Simulation summary

- Lu1 O1 P1 V1 [Pmma]: SevenNet-l3i5 (machine-learned potential) Voigt–Reuss–Hill shear modulus 35.44 GPa, VRH-averaged elastic modulus E 95.98 GPa, highest zone-center phonon frequency of the computed cell 646.9 cm⁻¹, Hill-averaged Poisson ratio 0.354, vL (polycrystal) 4.764 km s⁻¹, isotropic aggregate VS 2.264 km s⁻¹
- Ac1 Ge1 N5 Th2 [I4/mcm]: DFT-r2SCAN n(Th 5f) per atom summed over filled states 0.7, band center ε_5f − E_VBM of occupied Th states -1.71 eV, n(Ge 4s) per atom summed over filled states 0.8, band center ε_4s − E_VBM of occupied Ge states -9.87 eV, n(Ge 4p) per atom summed over filled states 1.1, band center ε_4p − E_VBM of occupied Ge states -4.00 eV
- Fe1 Ga1 Mo1 [P-62m]: DFT-r2SCAN magnitude of the Ga quadrupole coupling constant 30.7 MHz, highest zero-field quadrupole resonance frequency of the Ga nuclei 15.5 MHz
- glassy Si0.69Y0.31O0.74N0.74: r2SCAN+rVV10 (remark: a learned potential made the glass) minimum thermal conductivity κ_min at 300 K from the Cahill model 1.2 W/m-K, Cahill-Pohl minimum thermal conductivity at high temperature 1.5 W/m-K, compressional wave velocity 6.87 km s⁻¹, S-wave velocity 3.80 km s⁻¹
- GaP(110)/BeS(110) interface: r2SCAN+rVV10 work of interfacial separation 0.30 J/m², closest atomic contact across the interface 2.19 Å, interface dipole barrier 0.17 eV
- As1 Ge1 Se1 [Pnna], Cl-on-Se substitution: DD-RSH-CAM PL band width W(300 K) for hole capture by the 0 state 0.44 eV
- Ir6 Sc5 Ta1 [Immm]: DFT-r2SCAN C11 288 GPa, C12 138 GPa, C13 135 GPa, C22 286 GPa, C23 147 GPa, C33 287 GPa
- wurtzite AlN [P63mc], S on N's site next to Zn on Al's site: DFT-HSE06 total magnetic moment in charge state +1 1 μ_B, total magnetic moment in charge state 0 0 μ_B
- glassy Si0.92Ca0.08O1.21N0.47: r2SCAN+rVV10 (remark: a learned potential made the glass; this method failed its lab check; its conductivities tend to be low) κAF(300 K) 0.955 W/m-K, heat diffusivity at 300 K 0.536 mm²/s
- In2 Sc1 Zr5 [Pbam]: DFT-r2SCAN width of the photon-energy range with hyperbolic dispersion 0.00 eV, mean imaginary part of the interband dielectric function from 800 to 2500 nm 51
- monoclinic HfO2 [P21/c], C on O's site next to Sn on Hf's site: DFT-HSE06 total magnetic moment in charge state +4 0 μ_B, total magnetic moment in charge state +2 0 μ_B, total magnetic moment in charge state -2 0 μ_B
- Ga4 Hf1 Sb4 Sc2 Zr1 [I4mm]: PET-OMAD-S (machine-learned potential) formation enthalpy -0.50 eV atom⁻¹
- P-6m2 WC(10-10) on F-43m ScNiBi(100): r2SCAN+rVV10 closest atomic contact across the interface 1.93 Å, interface dipole barrier 1.78 eV
- Ni1 O6 Ti1 W1 [P-31c]: r2SCAN+U shifted to the HSE06 gap direct absorption onset at α = 1 μm⁻¹ 4.00 eV, calculated excess of the optical onset over the energy gap 0.07 eV, direct absorption onset at α = 10 μm⁻¹ 4.15 eV, direct contribution to the absorption coefficient at 589 nm 0.00 per μm, ideal solar conversion efficiency of a 0.5 micron thick PV cell without phonon-assisted absorption 0.0 %
- CuMn4O8 [C2/m]: DFT-HSE06 maximum absolute local magnetic moment on Mn (atomic-sphere integration) 3.32 μ_B, maximum absolute local magnetic moment on Cu (atomic-sphere integration) 0.73 μ_B
- O6 Pd1 Sr4 [R-3c]: DFT-r2SCAN E above hull 0.0 meV/atom, cohesive energy Ec 5.02 eV atom⁻¹, D_calc 5.65 g/cm3
- Ag6 Al1 [C2/m]: DFT-r2SCAN bulk modulus B0 107 GPa
- Ba2 Ca13 In3 Pt6 [C2/m]: DFT-PBEsol D_calc 5.71 g/cm3, energy relative to the most stable decomposition products 18 meV/atom, Fermi-level density of states 0.40 per eV per atom
- Ba1 Ga1 Pd2 [Pmmn]: DFT-r2SCAN C11 118 GPa, C12 37.2 GPa, C13 35.3 GPa, C22 84.1 GPa, C23 44.2 GPa, C33 74.3 GPa
- HfS2 [P63/mmc]: HSE06 with spin-orbit coupling where it matters, at 300 K density of states effective mass for electrons mde with the HSE06 hybrid functional 3.33 m_e
- As4 La1 Y3 [Cmmm]: r2SCAN+rVV10 (remark: metallic, and in good metals electrons carry most of the heat) ratio of bulk modulus to shear modulus 1.49, longitudinal sound velocity 5.16 km s⁻¹, transverse sound velocity 3.07 km s⁻¹, mean acoustic wave velocity 3.40 km s⁻¹, Debye characteristic temperature 343 K, minimum phonon thermal conductivity 0.72 W/m-K
- Ir1 Sr1 Zn1 [P-6m2]: DFT-HSE06 (remark: without LO-TO splitting) highest optical phonon frequency at Γ 226 cm⁻¹
- C1 N1 Nb2 W2 [P3m1]: WC calculated E_gap 0.00 eV
- Ta5WRu4 [P4/mmm]: DFT-r2SCAN (remark: metallic, and in good metals electrons carry most of the heat) ratio of bulk modulus to shear modulus 3.45, longitudinal sound velocity 4.84 km s⁻¹, transverse sound velocity 2.21 km s⁻¹, mean acoustic wave velocity 2.49 km s⁻¹, Debye characteristic temperature 295 K, minimum phonon thermal conductivity 0.81 W/m-K